Computed values

crystal & symmetry & theory & result \\
\hline
MgFeTi(PO4)3 & R3c & r2SCAN+U & second-order elastic constant C11 252 GPa; second-order elastic constant C12 115 GPa; second-order elastic constant C13 81.1 GPa; second-order elastic constant C33 198 GPa; second-order elastic constant C44 57.4 GPa; second-order elastic constant C14 -0.9 GPa \\
LaIrSb & I41md & r2SCAN+rVV10 & plasma frequency 2.75 eV; rms band velocity at the Fermi level 3.99 ×10⁵ m/s; ρ·λ 27.5 ×10⁻¹⁶ Ω m²; lowest free-carrier plasma energy 2.10 eV; maximum Drude plasma frequency 3.02 eV; product of resistivity and electron mean free path along the most favourable axis 23.5 ×10⁻¹⁶ Ω m² \\